DFT results

PdKAsS$_{4}$ (I4/mcm, #140) was studied in r2SCAN+rVV10, where its electron mass (in the ab plane) equals 1.0 m_e and its electron mass (along c) equals 0.37 m_e. Within GGA-PBEsol, AgAl (Pmmn) is found to have a density of states within about 0.2 eV of the Fermi level of 0.234 states/eV per atom and a mean Fermi velocity of 8.609 10⁵ m/s.